Simulation summary

| Crystal | Symmetry | Functional | Surface energy σ [J/m^2] |
|---|---|---|---|
| ZrSiSe (001) | P4/nmm | r2SCAN meta-GGA | 0.15 |